{"formula": "GaPd4La2Sb3", "sg": "P-4m2", "xc": "DFT-r2SCAN", "Poisson coefficient": 0.37, "density ρ [g/cm^3]": 8.61, "bulk modulus of elasticity [GPa]": 103}